Computed values

Sc4CoIr2 (space group R-3m) by r²SCAN → energy above hull (E_hull) 50 meV atom⁻¹, cohesive energy Ec 5.76 eV per atom, DOS at EF 0.56 per eV per atom, γ_bare 9.17 mJ/(mol K²), density ρ 8.07 g cm⁻³, ΔHf (incl. SOC) -0.745 eV per atom
Ru₂InSn (space group P4/mmm) by r²SCAN → energy above hull (E_hull) 63 meV atom⁻¹, cohesive energy Ec 4.64 eV per atom, DOS at EF 0.31 per eV per atom, γ_bare 2.96 mJ/(mol K²), density ρ 11.05 g cm⁻³, ΔHf (incl. SOC) -0.079 eV per atom
La3Cu4Zn7 (space group C2/m) by r²SCAN → energy above hull (E_hull) 42 meV atom⁻¹, cohesive energy Ec 2.97 eV per atom, DOS at EF 0.49 per eV per atom, γ_bare 16.2 mJ/(mol K²), density ρ 7.32 g cm⁻³
KEuPd₄ (space group F4̄3m) by r²SCAN → energy above hull (E_hull) 0.0 meV atom⁻¹, cohesive energy Ec 3.67 eV per atom, DOS at EF 1.19 per eV per atom, γ_bare 16.80 mJ/(mol K²), density ρ 8.70 g cm⁻³
KBi₄S₆ (space group Cmcm) by r2SCAN+rVV10 → energy above hull (E_hull) 49 meV atom⁻¹, cohesive energy Ec 3.26 eV per atom, DOS at EF 0.16 per eV per atom, γ_bare 4.2 mJ/(mol K²), density ρ 6.12 g cm⁻³, ΔHf (incl. SOC) -0.493 eV per atom
BaSr₅ (space group P6̄2m) by r²SCAN → energy above hull (E_hull) 0.0 meV atom⁻¹, cohesive energy Ec 1.88 eV per atom, DOS at EF 0.44 per eV per atom, γ_bare 6.24 mJ/(mol K²), density ρ 2.75 g cm⁻³
Y₃Zn₂ (space group P4/mmm) by r²SCAN → energy above hull (E_hull) 24 meV atom⁻¹, cohesive energy Ec 3.35 eV per atom, DOS at EF 1.01 per eV per atom, γ_bare 11.95 mJ/(mol K²), density ρ 5.30 g cm⁻³
MnAu₂Zn₂ (space group C2/m) by r²SCAN → energy above hull (E_hull) 22 meV atom⁻¹, cohesive energy Ec 2.84 eV per atom, DOS at EF 0.22 per eV per atom, γ_bare 2.65 mJ/(mol K²), density ρ 12.33 g cm⁻³, ΔHf (incl. SOC) -0.250 eV per atom
Y3SnSe6 (space group Cmc21) by r2SCAN+rVV10 → energy above hull (E_hull) 70 meV atom⁻¹, cohesive energy Ec 4.96 eV per atom, DOS at EF 0.16 per eV per atom, γ_bare 3.7 mJ/(mol K²), density ρ 5.39 g cm⁻³, ΔHf (incl. SOC) -1.686 eV per atom
Pd₃Cu₄Au₂ (space group C2/m) by r²SCAN → energy above hull (E_hull) 12 meV atom⁻¹, cohesive energy Ec 3.98 eV per atom, DOS at EF 0.26 per eV per atom, γ_bare 5.49 mJ/(mol K²), density ρ 12.74 g cm⁻³, ΔHf (incl. SOC) -0.131 eV per atom
MgPd5Ag2 (space group I4/mmm) by r²SCAN → energy above hull (E_hull) 7 meV atom⁻¹, cohesive energy Ec 3.76 eV per atom, DOS at EF 0.71 per eV per atom, γ_bare 13.44 mJ/(mol K²), density ρ 10.28 g cm⁻³
YSc₂Ga₆ (space group P6/mmm) by r²SCAN → energy above hull (E_hull) 45 meV atom⁻¹, cohesive energy Ec 3.87 eV per atom, DOS at EF 0.36 per eV per atom, γ_bare 7.65 mJ/(mol K²), density ρ 5.95 g cm⁻³
Cu₆ZnGe (space group P6̄m2) by r²SCAN → energy above hull (E_hull) 10 meV atom⁻¹, cohesive energy Ec 3.62 eV per atom, DOS at EF 0.29 per eV per atom, γ_bare 5.52 mJ/(mol K²), density ρ 8.91 g cm⁻³
SrGaF₆ (space group R3̄m) by r²SCAN → energy above hull (E_hull) 108 meV atom⁻¹, cohesive energy Ec 4.21 eV per atom, DOS at EF 0.56 per eV per atom, γ_bare 10.48 mJ/(mol K²), density ρ 4.46 g cm⁻³
NiZnSi (space group P4/nmm) by r²SCAN → energy above hull (E_hull) 114 meV atom⁻¹, cohesive energy Ec 3.83 eV per atom, DOS at EF 0.47 per eV per atom, γ_bare 3.30 mJ/(mol K²), density ρ 6.39 g cm⁻³
YFeC (space group Imma) by r²SCAN → energy above hull (E_hull) 124 meV atom⁻¹, cohesive energy Ec 5.65 eV per atom, DOS at EF 0.19 per eV per atom, γ_bare 1.35 mJ/(mol K²), density ρ 5.47 g cm⁻³
TiNb2Pd (space group F-43m) by r²SCAN → energy above hull (E_hull) 112 meV atom⁻¹, cohesive energy Ec 5.58 eV per atom, DOS at EF 0.54 per eV per atom, γ_bare 5.08 mJ/(mol K²), density ρ 8.52 g cm⁻³
GdCo2B2 (space group I4/mmm) by r²SCAN → energy above hull (E_hull) 0.0 meV atom⁻¹, cohesive energy Ec 5.66 eV per atom, DOS at EF 0.33 per eV per atom, γ_bare 3.95 mJ/(mol K²), density ρ 8.21 g cm⁻³
Ti₂Nb₅Mo₄ (space group C2/m) by r²SCAN → energy above hull (E_hull) 31 meV atom⁻¹, cohesive energy Ec 5.90 eV per atom, DOS at EF 1.08 per eV per atom, γ_bare 28.2 mJ/(mol K²), density ρ 8.49 g cm⁻³
YPtIn4 (space group Cmcm) by r²SCAN → energy above hull (E_hull) 39 meV atom⁻¹, cohesive energy Ec 3.83 eV per atom, DOS at EF 0.23 per eV per atom, γ_bare 3.18 mJ/(mol K²), density ρ 8.93 g cm⁻³, ΔHf (incl. SOC) -0.597 eV per atom
Ta2NbZn (space group P21/m) by r²SCAN → energy above hull (E_hull) 72 meV atom⁻¹, cohesive energy Ec 5.98 eV per atom, DOS at EF 0.88 per eV per atom, γ_bare 8.28 mJ/(mol K²), density ρ 12.63 g cm⁻³, ΔHf (incl. SOC) -0.029 eV per atom
VPd4Au3 (space group I4/mmm) by r²SCAN → energy above hull (E_hull) 5 meV atom⁻¹, cohesive energy Ec 4.11 eV per atom, DOS at EF 0.45 per eV per atom, γ_bare 8.48 mJ/(mol K²), density ρ 14.05 g cm⁻³, ΔHf (incl. SOC) -0.198 eV per atom
BaPd₅Ag₇ (space group Imm2) by r²SCAN → energy above hull (E_hull) 25 meV atom⁻¹, cohesive energy Ec 3.47 eV per atom, DOS at EF 0.30 per eV per atom, γ_bare 9.2 mJ/(mol K²), density ρ 9.86 g cm⁻³
YCu2Sn (space group P63/mmc) by r²SCAN → energy above hull (E_hull) 78 meV atom⁻¹, cohesive energy Ec 4.23 eV per atom, DOS at EF 0.47 per eV per atom, γ_bare 4.40 mJ/(mol K²), density ρ 7.48 g cm⁻³, ΔHf (incl. SOC) -0.433 eV per atom
Sr₂CaAu (space group Pnma) by r²SCAN → energy above hull (E_hull) 10 meV atom⁻¹, cohesive energy Ec 2.73 eV per atom, DOS at EF 0.84 per eV per atom, γ_bare 7.92 mJ/(mol K²), density ρ 4.45 g cm⁻³, ΔHf (incl. SOC) -0.468 eV per atom
Y₂Pd₉Sb₃ (space group C2/c) by r²SCAN → energy above hull (E_hull) 15 meV atom⁻¹, cohesive energy Ec 4.50 eV per atom, DOS at EF 0.38 per eV per atom, γ_bare 12.6 mJ/(mol K²), density ρ 9.78 g cm⁻³, ΔHf (incl. SOC) -0.728 eV per atom
ScMgSn (space group P6₃/mmc) by r²SCAN → energy above hull (E_hull) 60 meV atom⁻¹, cohesive energy Ec 3.47 eV per atom, DOS at EF 0.42 per eV per atom, γ_bare 2.94 mJ/(mol K²), density ρ 4.74 g cm⁻³, ΔHf (incl. SOC) -0.471 eV per atom
Ca₄Ag₂Sn (space group R3̄m) by r²SCAN → energy above hull (E_hull) 105 meV atom⁻¹, cohesive energy Ec 2.87 eV per atom, DOS at EF 0.28 per eV per atom, γ_bare 4.55 mJ/(mol K²), density ρ 4.06 g cm⁻³, ΔHf (incl. SOC) -0.399 eV per atom
Ba2AlSnS5 (space group Cmc21) by r2SCAN+rVV10 → energy above hull (E_hull) 75 meV atom⁻¹, cohesive energy Ec 4.61 eV per atom, DOS at EF 0.14 per eV per atom, γ_bare 2.97 mJ/(mol K²), density ρ 4.16 g cm⁻³, ΔHf (incl. SOC) -1.605 eV per atom
Mn₂Pt₅Sn (space group Pbam) by r²SCAN → energy above hull (E_hull) 9 meV atom⁻¹, cohesive energy Ec 5.36 eV per atom, DOS at EF 0.16 per eV per atom, γ_bare 3.12 mJ/(mol K²), density ρ 15.94 g cm⁻³, ΔHf (incl. SOC) -0.557 eV per atom
La₂Ni₂Sb (space group P4/mbm) by r²SCAN → energy above hull (E_hull) 152 meV atom⁻¹, cohesive energy Ec 4.57 eV per atom, DOS at EF 0.73 per eV per atom, γ_bare 8.65 mJ/(mol K²), density ρ 7.68 g cm⁻³, ΔHf (incl. SOC) -0.633 eV per atom
La₂YHfP₄ (space group P2/m) by r²SCAN → energy above hull (E_hull) 30 meV atom⁻¹, cohesive energy Ec 5.69 eV per atom, DOS at EF 0.22 per eV per atom, γ_bare 4.16 mJ/(mol K²), density ρ 5.89 g cm⁻³, ΔHf (incl. SOC) -1.708 eV per atom